Calculated properties

Task: estimate the r2SCAN+rVV10 result for rhombohedral Cu2ReCl6 (space group R-3).
Answer: magnetic moment per formula unit 0.00 μB

Q: What does r2SCAN give for tetragonal HfPt5Zn2 (space group I4/mmm)?
A: The total spin moment is 0.00 μB per formula unit.

Task: estimate the r2SCAN+rVV10 result for BaMnGe3O9 (space group P-6c2).
Answer: magnetic moment 0.00 μB per formula unit

Task: estimate the r2SCAN result for orthorhombic SrPdAg4 (space group Cmmm).
Answer: magnetic moment 0.00 μB/formula unit

Q: What does PBE+U give for monoclinic Pb3Fe2CrO8 (space group P21) (remark: another spin order may be lower)?
A: The total spin moment is 12.03 μB/formula unit.

Task: estimate the r2SCAN result for cubic CsAgS (space group P213).
Answer: net moment per formula unit 0.00 μB

Task: estimate the r2SCAN result for cubic ScZrCuZn (space group F-43m).
Answer: total magnetization 1.09 μB per formula unit

Task: estimate the r2SCAN result for Fe3AlTe2 (space group P63/mmc) (remark: the magnetic order is undecided).
Answer: total spin moment 7.39 μB/formula unit

Q: What does r2SCAN give for SrNi3As3 (space group Pm-3n)?
A: The total magnetic moment per formula unit is 0.00 μB.

Task: estimate the r2SCAN result for rosiaite-type CoGeTeO6.
Answer: net magnetic moment 0.00 μB/formula unit

Q: What does r2SCAN give for cubic Sc2ReAl (space group Fm-3m)?
A: The total spin moment is 0.00 μB per formula unit.

Q: What does HSE06 give for monoclinic ZnBe2F6 (space group C2/c)?
A: The net magnetic moment is 0.00 μB/formula unit.

Q: What does r2SCAN+rVV10 give for tetragonal Bi4O5S (space group P4/mmm)?
A: The magnetic moment per formula unit is 0.00 μB.

Q: What does BLYP+U give for hexagonal HoFe3Cu2 (space group P6/mmm) (remark: another spin order may be lower)?
A: The magnetic moment is 9.29 μB/formula unit.

Task: estimate the PBE result for tetragonal TiMo2 (space group I4/mmm).
Answer: total magnetic moment 0.00 μB/formula unit

Task: estimate the r2SCAN+U+rVV10 result for triclinic TlCu2RuCl8 (space group P-1).
Answer: total magnetization 0.00 μB per formula unit